r²SCAN+rVV10 predicts that Li2HgSiSe4 in Pmn21 has a unit cell volume (16 atoms) of 379.8 Å³ and a volume per atom of 23.74 Å³.